Simulation summary

crystal	space group	functional	result
S2TaV5	No. 71	r2SCAN	bare Drude plasma energy 3.08 eV; unscreened plasma energy (minimum over polarisation directions) 1.68 eV; lowest bulk plasmon energy 22.05 eV; solar absorptance α_s (opaque) 41 %; luminous transmittance of a 10 nm thick film 17 %; width of the hyperbolic region 0.00 eV
MgTe3Y2	No. 167	r2SCAN+rVV10	bare Drude plasma energy 2.90 eV; unscreened plasma energy (minimum over polarisation directions) 2.68 eV; lowest bulk plasmon energy 15.95 eV; solar absorptance α_s (opaque) 64 %; luminous transmittance of a 10 nm thick film 76 %; width of the hyperbolic region 0.00 eV
IrLaZr	No. 129	r2SCAN	bare Drude plasma energy 4.53 eV; unscreened plasma energy (minimum over polarisation directions) 4.32 eV; lowest bulk plasmon energy 12.32 eV; solar absorptance α_s (opaque) 47 %; luminous transmittance of a 10 nm thick film 32 %; width of the hyperbolic region 0.00 eV
Al3CoCu2	No. 123	r2SCAN	bare Drude plasma energy 6.01 eV; unscreened plasma energy (minimum over polarisation directions) 5.13 eV; lowest bulk plasmon energy 17.43 eV; plasmonic quality factor −ε_1/ε_2 at 633 nm 0.06; solar absorptance α_s (opaque) 39 %; luminous transmittance of a 10 nm thick film 19 %
Zr2RhPt3Si4	P-4m2	r2SCAN	bare Drude plasma energy 2.57 eV; unscreened plasma energy (minimum over polarisation directions) 2.03 eV; lowest bulk plasmon energy 20.41 eV; solar absorptance α_s (opaque) 48 %; luminous transmittance of a 10 nm thick film 20 %; width of the hyperbolic region 0.00 eV
Ca2RhRuSi2	No. 115	r2SCAN	bare Drude plasma energy 2.85 eV; unscreened plasma energy (minimum over polarisation directions) 2.19 eV; lowest bulk plasmon energy 16.02 eV; solar absorptance α_s (opaque) 51 %; luminous transmittance of a 10 nm thick film 33 %; width of the hyperbolic region 0.00 eV
AlScZn2	No. 40	r2SCAN	bare Drude plasma energy 4.76 eV; unscreened plasma energy (minimum over polarisation directions) 4.50 eV; lowest bulk plasmon energy 14.22 eV; plasmonic quality factor −ε_1/ε_2 at 633 nm 0.27; solar absorptance α_s (opaque) 38 %; luminous transmittance of a 10 nm thick film 23 %
Y3Cu2Si3	Cmcm	r2SCAN	bare Drude plasma energy 2.42 eV; unscreened plasma energy (minimum over polarisation directions) 1.86 eV; lowest bulk plasmon energy 15.02 eV; solar absorptance α_s (opaque) 50 %; luminous transmittance of a 10 nm thick film 32 %; width of the hyperbolic region 0.00 eV
LiN4Ti3	No. 65	r2SCAN	bare Drude plasma energy 4.68 eV; unscreened plasma energy (minimum over polarisation directions) 4.44 eV; lowest bulk plasmon energy 1.32 eV; photon-energy span of the clear window above the plasmon 0.18 eV; solar absorptance α_s (opaque) 57 %; luminous transmittance of a 10 nm thick film 42 %
PdTiV	No. 129	r2SCAN	bare Drude plasma energy 3.16 eV; unscreened plasma energy (minimum over polarisation directions) 2.46 eV; lowest bulk plasmon energy 9.69 eV; solar absorptance α_s (opaque) 41 %; luminous transmittance of a 10 nm thick film 17 %; width of the hyperbolic region 0.00 eV
MgHfCu2	Fm-3m	r2SCAN	bare Drude plasma energy 5.07 eV; lowest bulk plasmon energy 13.70 eV; plasmonic quality factor −ε_1/ε_2 at 633 nm 0.44; solar absorptance α_s (opaque) 41 %; luminous transmittance of a 10 nm thick film 44 %; average interband contribution to Im(ε) in the 800–2500 nm range 33
SbTe5	No. 10	r2SCAN+rVV10	bare Drude plasma energy 5.94 eV; unscreened plasma energy (minimum over polarisation directions) 1.96 eV; lowest bulk plasmon energy 5.70 eV; plasmonic quality factor −ε_1/ε_2 at 633 nm 1.2; solar absorptance α_s (opaque) 20 %; luminous transmittance of a 10 nm thick film 16 %